{"compound": "hexagonal YRu6As4", "space_group": "P-6m2", "method": "r2SCAN", "bulk elastic modulus [GPa]": 217}
{"compound": "triclinic Tl2IF5", "space_group": "P-1", "method": "r²SCAN+rVV10", "distance to the convex hull [meV per atom]": 123, "cohesive energy [eV per atom]": 3.02, "calculated density [g/cm³]": 6.92, "DFT+SOC formation energy [eV per atom]": -1.645}